Sr2BiZrO6 (P2_1/c)
functional: r²SCAN
DOS at the Fermi level: 0.28 per eV per atom